r²SCAN predicts that orthorhombic Ca3Zn (0 0 1) (Cmcm) (terminated by Ca over CaZn) has a work function of 2.7 eV.
N12 predicts that monoclinic CeRuSn (0 0 1) (C2/m) (14.4 Å film) has a work function of 3.7 eV.
r²SCAN predicts that monoclinic K2PbMgO4 (P2/m) has a nearest neighbours (Pb–O) of 2.14 Å, a nearest neighbours (Mg–O) of 2.15 Å and a nearest neighbours (K–O) of 2.68 Å.
r²SCAN predicts that orthorhombic Fe5Zn2B2 (Cmce) has a resistivity times mean free path along worst axis of 22.3 ×10⁻¹⁶ Ω m² and a spin polarisation of current of 63 %.
r²SCAN gives tetragonal Zr2Ni4AlSi3 (P-4m2) an absorption of a small sphere in water (400 to 700 nm) of 14 μm²/μm³ and an absorption of a small sphere in water (700 to 1350 nm) of 7.3 μm²/μm³.
r²SCAN gives trigonal Be4Si3BC3N (11-20) (P3m1) a surface energy of 2.3 J/m2.
HSE06+SOC predicts that holes in Sn2OF2 (C2/m) has a Seebeck coefficient at 600 K (doping 1e+18 per cm³) of 692 μV/K, a Seebeck coefficient at 600 K (doping 1e+19 per cm³) of 493 μV/K, a Seebeck coefficient at 600 K (doping 1e+20 per cm³) of 296 μV/K and a Seebeck coefficient at 600 K (doping 1e+21 per cm³) of 112 μV/K.
r²SCAN gives a random substitutional alloy of Cr0.5Mn0.5As (P6_3/mmc) a volume of 17 Å³/atom.
r²SCAN predicts that tetragonal CaFe2As2 (calcium iron arsenide) (I4/mmm) has a net magnetic moment of 0.0 μB/atom.
r²SCAN gives B2 PdAl (1 1 1) (terminated by half a plane of Pd over Al) a work function of 4.5 eV.
r²SCAN+U predicts that monoclinic Ca2Ge3O8 (C2/m) has a net magnetic moment of 0.0 μB/atom.
PBEsol on HSE06 bands+SOC gives holes in Bi2O2Se (I4/mmm) (remark: The mobility isn't shown to be converged with the carriers' mesh of wavevectors; Its two meshes differ by a factor of 1.5 or more, so the mobility and what follows from it may be far off; The power factor isn't converged with the carriers' mesh of wavevectors) a drift mobility at 300 K (a) of 32 cm²/(V s) and a drift mobility at 300 K (c) of 2.2 cm²/(V s).